Calculations on Hf<sub>2</sub>Ni<sub>2</sub>Sn in P4<sub>2</sub>/mnm, No. 136 with r2SCAN yield a ΔE<sub>f</sub> of -0.58 eV/atom.

With r2SCAN, we obtain for Ti<sub>6</sub>MoFe<sub>5</sub> in Immm, No. 71 a cell volume per atom of 13.7 Å^3/atom.

Calculations on Na3Al2As3 in Cmcm with r2SCAN yield an electron effective mass m* of 0.51 m₀.

Calculations on Pt<sub>5</sub>Au in C2/m, No. 12 with r2SCAN yield a reflectivity for light of wavelength 450 nm of 68 %, a reflectivity for light of wavelength 550 nm of 74 %, a reflectivity for light of wavelength 633 nm of 76 % and a reflectivity for light of wavelength 650 nm of 77 %.

With r²SCAN shifted to the HSE06 gap, we obtain for KNaBe2F6 in C2/c a threshold energy for direct absorption of 1 per micrometer of 9.76 eV, a calculated offset of the absorption onset above the band gap of 0.09 eV, a threshold energy for direct absorption of 10 per micrometer of 10.70 eV, a 589 nm absorption coefficient due to k-conserving transitions of 0.00 per μm and an ideal solar cell efficiency for a 0.5 μm thick absorber with direct absorption only of 0.0 %.

With r2SCAN, we obtain for TaRhPtZn in I-4m2, No. 119 a cell volume per atom of 14.8 Å^3/atom.

With r²SCAN+U, we obtain for langasite-type Pb<sub>3</sub>Mn<sub>3</sub>(TeO<sub>6</sub>)(PO<sub>4</sub>)<sub>2</sub> a m<sub>e</sub>* in the ab plane of 0.56 m₀ and a m<sub>e</sub>* along c of 0.53 m₀.

With HSE06, we obtain for SnHfSi2O8 in Cmm2 a ΔE<sub>f</sub> of -2.55 eV/atom.